DFT results

* SrLaMn2Sn2 (P4mm), (0 0 1) surface plane: r²SCAN E_surf 0.45 J m⁻²
* Ca2Ge7O16 (P-4b2), (1 1 0) surface plane, terminated by 4 O, with 2 Ge beneath: r²SCAN E_surf 1.08 J m⁻²